Simulation summary

At the PET-OMat-S (machine-learned potential) level, RhCu3Ag2 in Amm2 shows a cell volume (12 atoms) of 170.8 Å³ and a volume per atom of 14.24 Å³.
At the r2SCAN level, Sn2LiAs2 in R-3m, no. 166 shows a cell volume (hexagonal axes, Z = 3) of 356.1 Å³ and a volume per atom of 23.74 Å³.
At the r2SCAN-L level, Ag3ScIn2Te6 in C2 shows a cell volume (24 atoms) of 823.2 Å³.
At the PBEsol level, Sn3PtSe8 in R-3m shows a cell volume (hexagonal axes, Z = 3) of 926.8 Å³ and a volume per atom of 25.75 Å³.